DFT results

crystal & symmetry & method & calculated electronic energy gap Eg in the G0W0 approximation [eV] \\
\hline
Zr2VW2ReO16 & #6 & G0W0@r²SCAN & 4.11 \\